{"compound": "ordered In0.5Ga0.5N", "space_group": "Pmc21", "method": "r²SCAN", "In-projected mean phonon frequency [cm-1]": 165, "Ga-projected mean phonon frequency [cm-1]": 230, "N-projected mean phonon frequency [cm-1]": 550}
{"compound": "strontium mercury antimonide Sr2HgSb2", "space_group": "Cmc21", "method": "r2SCAN+rVV10", "mean atomic volume [A^3/atom]": 33.1}
{"compound": "tetragonal LaVO4", "space_group": "I41/amd", "system": "at 3 GPa", "method": "r²SCAN", "static k value": 11.4}
{"compound": "Na2BaSnS4", "space_group": "I-42m", "method": "r2SCAN+rVV10", "m* of holes parallel to the (001) plane [m_e]": 1.3, "hole effective mass along c [m_e]": 2.0}
{"compound": "Al2CS", "space_group": "P-4m2", "system": "electron carriers", "method": "HSE06 + spin-orbit coupling", "Seebeck coefficient S at T = 600 K and doping concentration 1e+18 cm⁻³ [uV/K]": -414, "Seebeck coefficient S at T = 600 K and doping concentration 1e+19 cm⁻³ [uV/K]": -223, "Seebeck coefficient S at T = 600 K and doping concentration 1e+20 cm⁻³ [uV/K]": -75}
{"compound": "Sn4SbTeSe2", "space_group": "P2/m", "method": "r2SCAN+rVV10", "second-order elastic constant C11 [GPa]": 82.1, "second-order elastic constant C12 [GPa]": 35.2, "second-order elastic constant C13 [GPa]": 42.6, "second-order elastic constant C22 [GPa]": 85.0, "second-order elastic constant C23 [GPa]": 45.5, "second-order elastic constant C33 [GPa]": 75.9}
{"compound": "Au3In on ZnO(10-10)", "method": "r²SCAN", "interfacial energy per unit area (γ_int) [J/m²]": 0.55}
{"compound": "RbPuGeS3", "space_group": "P21/m", "method": "r2SCAN+rVV10", "Pu local moment [μB]": 4.70}
{"compound": "Fe4OF7", "space_group": "Cmc21", "method": "HSE", "calculated lowest direct bandgap [eV]": 2.22}
{"compound": "CoRhAl2 intermetallic", "space_group": "P4/mmm", "method": "r²SCAN", "EFG tensor eigenvalue V_zz for Co [×10²¹ V/m²]": 0.22, "quadrupole asymmetry parameter for cobalt": 0.00, "Co NQCC (absolute value) [MHz]": 2.28, "highest zero-field quadrupole resonance frequency of the Co nuclei [MHz]": 0.488, "EFG tensor eigenvalue V_zz for Rh [×10²¹ V/m²]": -1.42, "quadrupole asymmetry parameter for rhodium": 0.00}
{"compound": "LaGaOS2", "space_group": "Pca21", "method": "r²SCAN", "ΔE_f [eV atom⁻¹]": -2.17}
{"compound": "rubidium lithium cadmium fluoride Rb4LiCd3F12", "space_group": "Im-3m", "method": "r²SCAN", "mean Rb Bader volume [Å³]": 24.5, "mean Li Bader volume [Å³]": 3.5, "mean Cd Bader volume [Å³]": 13.0, "mean F Bader volume [Å³]": 15.3}
{"compound": "Heusler Co2TiSn", "space_group": "Fm-3m", "method": "rVV10", "cell parameter a [Å]": 6.117, "experiment": "a = 6.077 Å (Heusler)"}
{"compound": "ordered Ba0.25Sr0.5Ca0.25", "space_group": "Fm-3m", "system": "(100)-oriented surface, BaCa termination above 2 Sr", "method": "r²SCAN", "work function Φ [eV]": 2.45}
{"compound": "YCoBC", "space_group": "P4/nmm", "method": "r²SCAN", "magnetic moment [Bohr magnetons per atom]": 0.00}
{"compound": "Ba2Mg6Zn intermetallic", "space_group": "C2/m", "method": "r²SCAN", "interband imaginary permittivity ε″ at 0.5 eV": 99, "interband imaginary permittivity ε″ at 0.75 eV": 66, "interband imaginary permittivity ε″ at 1 eV": 39, "interband imaginary permittivity ε″ at 1.25 eV": 28, "interband imaginary permittivity ε″ at 1.5 eV": 20, "interband imaginary permittivity ε″ at 2 eV": 13}